First-principles data

phonons at Γ and the response to a field (r2SCAN) gives CaGeN2 (space group I-42d) a static permittivity, as AMSET was given it of 14.7 and a polar phonon's effective energy of 59 meV.